- InPd₅ [Cmmm]: PET-OMat-S (machine-learned potential) cell volume 192.5 Å³, number of formula units Z 2, volume per atom 16.04 Å³